{"formula": "amorphous MgAl2O4", "case": "interstitial C, mean over sites, Fermi level at the valence band's top, against graphite", "xc": "r2SCAN meta-GGA", "remark": "the same calculation in HSE06 failed its lab check; a learned potential made the glass", "E_f (q = +3) [eV]": 0.12, "E_f (q = +2) [eV]": 0.14, "E_f (q = +1) [eV]": 2.67, "E_f (q = 0) [eV]": 4.95, "E_f (q = -1) [eV]": 7.47, "E_f (q = -2) [eV]": 10.97}
{"formula": "gallium-oxygen glass (40 at.% Ga and 60 at.% O)", "case": "molybdenum substitutional on gallium (MoGa), site-averaged, E_F at the VBM, referenced to bcc Mo and α-Ga", "xc": "r2SCAN meta-GGA", "remark": "the same calculation in HSE06 failed its lab check; a learned potential made the glass", "E_f (q = +3) [eV]": -3.96, "E_f (q = +2) [eV]": -2.77, "E_f (q = +1) [eV]": -0.87, "E_f (q = 0) [eV]": 1.82, "E_f (q = -1) [eV]": 5.54}
{"formula": "lanthanum-oxygen glass (40 at.% La and 60 at.% O)", "case": "hydrogen substitutional on oxygen (HO), site-averaged, electron reservoir at the VBM and atomic reservoirs of H2 and O2 molecules", "xc": "HSE06 hybrid DFT", "remark": "this method failed its lab check; a learned potential made the glass; the carrier often lies away from the defect", "E_f (q = -1) [eV]": 9.15}
{"formula": "lanthanum-silicon-oxygen glass (18.2 at.% La, 18.2 at.% Si and 63.6 at.% O)", "case": "fluorine substitutional on oxygen (FO), site-averaged, electron reservoir at the VBM and atomic reservoirs of F2 and O2 molecules", "xc": "r2SCAN meta-GGA", "remark": "the same calculation in HSE06 failed its lab check; a learned potential made the glass", "E_f (q = +1) [eV]": -3.23, "E_f (q = 0) [eV]": 0.97, "E_f (q = -1) [eV]": 4.69}
{"formula": "lanthanum-hafnium-oxygen glass (18.2 at.% La, 18.2 at.% Hf and 63.6 at.% O)", "case": "fluorine in an interstitial position (F(i)), site-averaged, E_F − E_VBM = 0, F2 molecules as the reservoir", "xc": "HSE06 hybrid DFT", "remark": "this method failed its lab check; a learned potential made the glass", "E_f (q = 0) [eV]": -1.98, "E_f (q = -1) [eV]": -1.05}
{"formula": "aluminum-hafnium-oxygen glass (25 at.% Al, 12.5 at.% Hf and 62.5 at.% O)", "case": "potassium in an interstitial position (K(i)), average over sites, Fermi level at the valence band maximum, chemical potential of K set to bcc metal", "xc": "r2SCAN meta-GGA", "remark": "the same calculation in HSE06 failed its lab check; a learned potential made the glass", "E_f (q = +1) [eV]": -2.26, "E_f (q = 0) [eV]": 1.94}
{"formula": "silicon-nitrogen-oxygen glass (40 at.% Si, 40 at.% N and 20 at.% O)", "case": "hydrogen substitutional on oxygen (HO), site-averaged, electron reservoir at the VBM and atomic reservoirs of H2 and O2 molecules", "xc": "HSE06 hybrid DFT", "remark": "this method failed its lab check in oxides; a learned potential made the glass", "E_f (q = +1) [eV]": 3.38, "E_f (q = 0) [eV]": 6.01, "E_f (q = -1) [eV]": 8.27}
{"formula": "lanthanum-aluminum-oxygen glass (20 at.% La, 20 at.% Al and 60 at.% O)", "case": "germanium substitutional on lanthanum (GeLa), mean over sites, Fermi level at the valence band's top, against Ge and double hcp La", "xc": "r2SCAN meta-GGA", "remark": "the same calculation in HSE06 failed its lab check; a learned potential made the glass", "E_f (q = +1) [eV]": 3.23, "E_f (q = 0) [eV]": 6.08, "E_f (q = -1) [eV]": 7.73}